Computed values

Calculations on orthorhombic S1 Se2 Y1 [Cmcm] with rev-vdW-DF2 yield a density of 5.28 g/cm^3, a signed distance to the hull of all other phases (positive above) of -29 meV atom⁻¹ and an electronic DOS g(EF) of 0.17 per eV per atom.
With r2SCAN, we obtain for hexagonal La1 Sr3 [P6̄m2] a minimum strontium–lanthanum bond distance d_min of 4.04 Å and a NN Sr–Sr separation of 4.15 Å.
With r²SCAN+rVV10, we obtain for olivine-type Ca₂SiSe₄ (at 300 kelvin) a 50% thermal conductivity accumulation frequency at 100 nm grain size of 49 cm⁻¹ and a 90% thermal conductivity accumulation frequency at 100 nm grain size of 122 cm⁻¹.
With PBEsol, we obtain for a neutral Fe vacancy (site 3 of 3) in Hf2Fe7 [C2/m] (36-atom cell, Hf-rich) an E_form of 1.71 eV.
Calculations on zinc aluminum selenide (100) with an antimony trisulfide (100) overlayer with r²SCAN+rVV10 with HSE06 band edges yield a band offset VBM(Sb₂S₃) − VBM(ZnAl₂Se₄) of 0.60 eV and a band offset CBM(Sb₂S₃) − CBM(ZnAl₂Se₄) of -0.84 eV.
With BEEF-vdW, we obtain for tetragonal Si1 Te4 Tl2 Zn1 [I4̄2m] an electron band mass of 0.43 m_0.
Calculations on orthorhombic As1 Cr1 Te1 (100) [Pca2₁] (d_slab = 12.6 Å) with HSE12 yield a computed bandgap of 0.77 eV.
Calculations on monoclinic Pt2 S2 Se3 Te3 Zr2 [Cm] with HSE06+D3(BJ) yield a density of electronic states g(E) within roughly 0.4 eV on either side of the Fermi level of 0.133 states/eV per atom.
Calculations on orthorhombic Cs1 Mn1 Te3 Y1 [Cmcm] with r²SCAN+rVV10 yield an average Bader volume of Cs of 39.2 Å3, an average Bader volume of Y of 16.3 Å3, an average Bader volume of Mn of 16.1 Å3 and an average Bader volume of Te of 48.4 Å3.
With HSE06 with spin–orbit coupling, we obtain for the AlAsSb (Sb content 81.25%)–gallium antimonide heterointerface grown on GaSb(001) a band offset CBM(GaSb) − CBM(AlAs₀.₁₈₇₅Sb₀.₈₁₂₅) of -0.318 eV, a band offset VBM(AlAs₀.₁₈₇₅Sb₀.₈₁₂₅) − VBM(GaSb) of -0.534 eV, a computed band gap of AlAs₀.₁₈₇₅Sb₀.₈₁₂₅ of 1.44 eV and a computed band gap of GaSb of 0.589 eV.
Calculations on monoclinic As1 O5 V1 (101) [Cc] with r2SCAN yield a surface formation energy of 0.68 J m-2.
With HSE12s, we obtain for monoclinic Ba3 P2 Sb2 Sr1 Zn2 [Pm] an electron band mass of 0.54 m_0.